DFT results

Q: What does HSE06 hybrid DFT give for the La–La complex (La_Hf–La_Hf) in monoclinic hafnium oxide (P2_1/c) (remark: the host may rearrange around La_Hf–La_Hf(0))?
A: The μ_spin(q = 0) is 0 μ_B.

Task: estimate the HSE06 hybrid DFT result for Sb on Ge's site next to interstitial F in diamond-cubic Ge (Fd-3m).
Answer: μ_spin(q = 0) 0 μ_B

Q: What does HSE06 hybrid DFT give for the Ti–Y complex (Ti_Al–Y_Al) in AlN (aluminum nitride)?
A: The μ_spin(q = +1) is 0 μ_B, the μ_spin(q = 0) is 1 μ_B and the μ_spin(q = -1) is 2 μ_B.

Task: estimate the HSE06 hybrid DFT result for O on C's site next to P on Si's site in 3C-SiC (F-43m).
Answer: μ_spin(q = +3) 0 μ_B, μ_spin(q = +2) 1 μ_B and μ_spin(q = +1) 0 μ_B

Q: What does HSE06 hybrid DFT give for the B–Li complex (B_Be–Li_Be) in wurtzite beryllium oxide (P6_3mc) (remark: B_Be–Li_Be(-6) can rearrange into a lower defect; some electrons of B_Be–Li_Be(-6) may be the host's own; B_Be–Li_Be(-6) may not be converged)?
A: The μ_spin(q = -6) is 0 μ_B.

Task: estimate the HSE06 hybrid DFT result for the Hf–Sn complex (Hf_Ga–Sn_Ga) in monoclinic gallium oxide.
Answer: μ_spin(q = +2) 0 μ_B

Task: estimate the HSE06 hybrid DFT result for a sulfur–tungsten divacancy (Va_S–Va_W) in 2H-tungsten disulfide.
Answer: μ_spin(q = 0) 0 μ_B

Task: estimate the HSE06 hybrid DFT result for the Cd–Si complex (Cd_Ga–Si_Ga) in GaP (gallium phosphide).
Answer: μ_spin(q = 0) 0 μ_B

Q: What does HSE06 hybrid DFT give for the Al–B complex (Al_B–B_N) in h-boron nitride?
A: The μ_spin(q = +2) is 0 μ_B, the μ_spin(q = +1) is 1 μ_B, the μ_spin(q = 0) is 0 μ_B, the μ_spin(q = -1) is 1 μ_B and the μ_spin(q = -2) is 0 μ_B.